1. Fm-3m SrF2(111) on P-3m1 Ge2Sb2Te5(0001): r2SCAN+rVV10 work of separation 0.249 J m⁻², shortest distance across the interface 3.63 angstrom, interface dipole (ID) 0.0990 eV
2. Cr(110)/YSi(010) interface: r2SCAN+rVV10 work of separation 2.60 J m⁻², work of adhesion (limited to the metal's work of cohesion) 2.60 J m⁻², angle of contact 100 degrees, interlayer distance at the interface 2.44 angstrom
3. P63/mmc Li3P(0001) on Fm-3m CeO2(111): r2SCAN+rVV10 work of separation 0.918 J m⁻², shortest distance across the interface 1.88 angstrom, interface dipole (ID) -1.21 eV
4. Pm-3m SrZrO3(110) on P-3m1 SrMg2Sb2(0001): r2SCAN+rVV10 work of separation 1.02 J m⁻², shortest distance across the interface 1.93 angstrom, interface dipole (ID) -0.615 eV
5. tetragonal Th₂N₂Te(101) on cubic NaCl(100), lattice match 2: r2SCAN+rVV10 work of separation 0.605 J m⁻², shortest distance across the interface 2.40 angstrom, interface dipole (ID) -0.761 eV
6. Pm-3m PrHg(100) on Cmc21 Sr2Nb2O7(010): r2SCAN+rVV10 (remark: this method failed a lab check: work of separation) work of separation 1.98 J m⁻²
7. tetragonal Ti₅Si₄(001) on cubic LuPd(100): r2SCAN+rVV10 work of separation 3.26 J m⁻², shortest distance across the interface 2.34 angstrom, ΔΦ (Ti₅Si₄ relative to LuPd) -0.147 eV
8. monoclinic As₂Te₃(001) on tetragonal PdSe(100): r2SCAN+rVV10 work of separation 0.72 J m⁻², shortest distance across the interface 2.37 angstrom, interface dipole (ID) -0.85 eV
9. cubic ErSb(100) on hexagonal Ru(0001): r2SCAN+rVV10 work of separation 2.70 J m⁻², shortest distance across the interface 2.64 angstrom, ΔΦ (ErSb relative to Ru) -1.01 eV
10. cubic TaC(100) on hexagonal BeO(112̄0): r2SCAN+rVV10 (remark: this method failed a lab check: work of separation) work of separation 2.41 J m⁻²
11. cubic InP(111)B on hexagonal CdSe(101̄0): r2SCAN+rVV10 work of separation 0.954 J m⁻², shortest distance across the interface 2.52 angstrom, interface dipole (ID) -0.536 eV
12. Sb(0001)/Mo₂C(110) interface: r2SCAN+rVV10 work of separation 2.15 J m⁻², angle of contact 0 degrees, interlayer distance at the interface 1.69 angstrom
13. tetragonal Ti₅Se₄(110) on cubic MgSe(100): r2SCAN+rVV10 (remark: this method failed a lab check: work of separation) work of separation 0.458 J m⁻²
14. monoclinic InGa₃N₄(010) [wurtzite (11-20)] on cubic PbTiO₃(100): r2SCAN+rVV10 work of separation 2.44 J m⁻², shortest distance across the interface 1.96 angstrom, interface dipole (ID) 0.20 eV
15. Fm-3m YP(100) on C2/m Ni3Sn4(001): r2SCAN+rVV10 work of separation 1.29 J m⁻², shortest distance across the interface 2.27 angstrom, ΔΦ (YP relative to Ni₃Sn₄) -0.38 eV
16. tetragonal CdSiAs₂(110) on tetragonal ZnCN₂(100): r2SCAN+rVV10 work of separation 0.63 J m⁻², shortest distance across the interface 1.73 angstrom, interface dipole (ID) 0.06 eV